DFT results

HSE06 run on Ti4CoNi8Al3 in P4/mmm, No. 123, at 8 GPa finished: calculated electronic band gap = 0.00 eV
DD-r2SCANH with spin-orbit coupling run on TlGa2I3 in P21/m, No. 11 finished: calculated electronic band gap = 2.41 eV
HSE06 run on RbAuAl2Te4 in P-1, No. 2 finished: calculated electronic band gap = 2.43 eV
rVV10 run on MnSnS4 in P2/m, +3% shear strain between [010] and [001] finished: calculated electronic band gap = 0.00 eV
r2SCAN+U run on AgMnF6 in I4/mmm finished: calculated electronic band gap = 0.10 eV
r²SCAN run on Sc6GaTe2 in P-62m, No. 189 finished: calculated electronic band gap = 0.00 eV
HSE06 run on K2MnF5·H2O in P21/m, No. 11 finished: calculated electronic band gap = 4.01 eV
an optimally tuned hybrid with spin-orbit coupling run on AgHg3Si2OF13 in R3m finished: calculated electronic band gap = 4.21 eV
HSEsol run on Li24CoNb7O32 in Cm, No. 8 finished: calculated electronic band gap = 2.54 eV
HSE06 run on H8Si9C4O15F6 in P1, No. 1 finished: calculated electronic band gap = 5.20 eV
HSE06 run on CsAg2F6 in R-3, No. 148 finished: calculated electronic band gap = 1.29 eV
HSE06 run on CaLaCrTaO6 in Pc, No. 7 finished: calculated electronic band gap = 2.92 eV
LDA run on GeSeTe in P1, No. 1 (remark: doubtful: the gap is so narrow that the bands may be crossed or inverted) finished: calculated electronic band gap = 0.10 eV
r²SCAN run on ordered K0.4Na0.6H in C2/m, No. 12 finished: calculated electronic band gap = 3.74 eV
HSE06 run on Sr2SF2 in P-3m1, No. 164 finished: calculated electronic band gap = 4.62 eV
r²SCAN run on CaBiCr2O8 in I-4m2, No. 119 finished: calculated electronic band gap = 0.00 eV
HSE06 run on C7H5Cl2O2Re in P21/m finished: calculated electronic band gap = 2.85 eV
DD-r2SCANH run on LiScAlBiO6 in R3, No. 146, +3% uniaxial strain along [1-100], other dimensions held finished: calculated electronic band gap = 3.34 eV
vdW-DF2 run on RhBiS in P213, No. 198 finished: calculated electronic band gap = 0.47 eV
DD-r2SCANH with spin-orbit coupling run on Cs2ZrO3 in Cmcm finished: calculated electronic band gap = 6.87 eV
B1WC run on InBi in P42/mnm, No. 136 (remark: doubtful: the run may have ended in a false, metastable or unconverged electronic or spin state) finished: calculated electronic band gap = 0.31 eV
LDA run on ordered Ga0.8Al0.2As0.4Sb0.6 in Imm2, No. 44 finished: calculated electronic band gap = 0.00 eV
HSE12 run on ThOsH6 in R-3m, No. 166, +1% biaxial strain in the (10-10) plane finished: calculated electronic band gap = 3.58 eV
HSE06 run on ordered Ge0.5Si0.5S2 in I-4, No. 82 finished: calculated electronic band gap = 3.64 eV
HSE06+D3(BJ) run on ordered Hf0.8Zr0.2S2 in C2/m, No. 12 finished: calculated electronic band gap = 1.78 eV
vdW-DF-cx run on Mg2IrPtCu4 in I4/mmm finished: calculated electronic band gap = 0.00 eV
HSE06 run on Nd2O2(O2) in C2/m, No. 12 (remark: 4f levels left out) finished: calculated electronic band gap = 5.26 eV
HSE06 run on CaAl2Ge2 in P-3m1, No. 164 finished: calculated electronic band gap = 0.00 eV
LAK run on AlBN2 in Pmn21, No. 31, at 8 GPa finished: calculated electronic band gap = 5.41 eV
MVS run on BaV2O6 in C2/m, No. 12 finished: calculated electronic band gap = 3.26 eV
r²SCAN run on ordered PdS0.5Se0.5 in P-4m2, No. 115 finished: calculated electronic band gap = 0.00 eV
LDA run on Y2Ni2Ga in Immm, No. 71, +1.5% biaxial strain in the (001) plane, other dimensions held finished: calculated electronic band gap = 0.00 eV